First-principles data

SOGGA predicts that tetragonal GeAs has a conventional cell volume of 78.28 Å³, a number of formula units Z of 2 and a volume per atom of 19.57 Å³. PET-OMat-S (machine-learned potential) predicts that Cd2HgTe3 [I-4m2, #119] has a conventional cell volume (12 atoms) of 438.9 Å³.